DFT results

At the DFT (PBE) level, Ta3CoW2Mo3 (R3) (remark: another spin order may be lower) shows a magnetic moment per formula unit of 1.54 μB.
At the DFT (PBE) level, LiMnAsO4 (lithium manganese arsenate) (I-4) (remark: another spin order may be lower) shows a magnetic moment per formula unit of 5.00 μB.